Simulation summary

At the the study of a defect (r²SCAN, against HSE06's band edges) level, Na$_{\mathrm{i}}$ in Al$_{22}$Mg$_7$O$_{40}$ [Cm, #8] shows a defect formation energy E$_f$ (E$_F$ at midgap, most favorable chemical potentials) of -1.27 eV and a mid-gap formation enthalpy ΔH$_f$ of the Na interstitial (Δμ_Na = 0 relative to the element) of -1.50 eV.

At the r2SCAN level, Hf5Ti [Imm2] shows a ρλ product along the least favorable axis of 20.3 ×10⁻¹⁶ Ω m² and a spin polarisation of the current of -4 %.